{"compound": "HfTi₂VO₆", "space_group": "R3, No. 146", "method": "DFT (r2SCAN)", "net magnetic moment [μB/formula unit]": 1.0}
{"compound": "Cu₄As₆N₁₂O", "space_group": "I4̄3m, No. 217", "method": "DFT (r2SCAN)", "remark": "another spin order may be lower", "magnetic moment [μB per formula unit]": 4.00}
{"compound": "alpha-gallium germanium telluride", "method": "r2SCAN+D4", "net magnetic moment [μB/formula unit]": 0.00}
{"compound": "β-Zn2V2O7", "space_group": "C2/m", "method": "r2SCANh", "magnetic moment per formula unit [μB]": 0.00}
{"compound": "SrP₂V₂O₈", "space_group": "R3̄, No. 148", "method": "PBE+U", "net magnetic moment [μB/formula unit]": 0.00}
{"compound": "EuCo2Si2", "space_group": "I4/mmm", "method": "HSE12", "net magnetisation per formula unit [Bohr magnetons]": 7.11}
{"compound": "U3O8", "space_group": "Ama2", "method": "r2SCAN+U", "magnetic moment per formula unit [μB]": 0.00}
{"compound": "Eu₆Mg₇H₂₆", "space_group": "C2/m, No. 12", "method": "DFT (r2SCAN)", "magnetic moment per formula unit [μB]": 42.00}